Simulation summary

crystal; space group; system; theory; result
orthorhombic alumina; Pbcn; Te on the Al site (Te_Al), 1 in 16; DFT (r2SCAN); ΔE_sub 10.80 eV
NdNi2Sb2; I4/mmm; -; DFT (r2SCAN); "⟨V_Bader⟩(Nd) 21.2 Å³; ⟨V_Bader⟩(Ni) 14.8 Å³; ⟨V_Bader⟩(Sb) 24.8 Å³"
C4H14F6N2O6P2U2; P21/c; -; r2SCAN+rVV10; atomic volume 9.6 Å³/atom
orthorhombic Bi3TaO7; C2221; (010) surface plane, terminated by O (out of 4 O), with 2 Bi, 3 O (out of 4 O) and 2 O beneath, from the bulk band edges; DFT (r2SCAN); surface electron affinity (EA) 2.34 eV